First-principles data

According to r²SCAN, MgZn3O4 (space group Pmn21) (remark: signs depend on the cell's orientation) has a second harmonic generation (SHG) coefficient d33 of 10.4 pm/V, a second harmonic generation (SHG) coefficient d31 of -3.50 pm/V and a second harmonic generation (SHG) coefficient d32 of -3.47 pm/V.